| Formula | Symmetry | Functional | Thermal pressure coefficient along the a axis at 300 K [MPa/K] | ∂P_b/∂T at constant strain at 300 K [MPa/K] | Thermal pressure coefficient along the c axis at 300 K [MPa/K] |
|---|---|---|---|---|---|
| Pd3S | Cmcm, #63 | r²SCAN | 6.4 | 5.3 | 3.3 |